Computed values

With r2SCAN+U, we obtain for monoclinic NiTi2O5 [C2/c] a vibrational free energy (50 K) of 71 meV/atom, a vibrational free energy (100 K) of 71 meV/atom, a vibrational free energy (200 K) of 64 meV/atom, a vibrational free energy (298 K) of 51 meV/atom, a vibrational free energy (600 K) of -26 meV/atom and a vibrational free energy (1000 K) of -182 meV/atom. Calculations on monoclinic Rb2Ni2TeO6 [C2/m] with r2SCAN+U yield a vibrational free energy (50 K) of 59 meV/atom, a vibrational free energy (100 K) of 57 meV/atom, a vibrational free energy (200 K) of 46 meV/atom, a vibrational free energy (298 K) of 27 meV/atom, a vibrational free energy (600 K) of -69 meV/atom and a vibrational free energy (1000 K) of -252 meV/atom.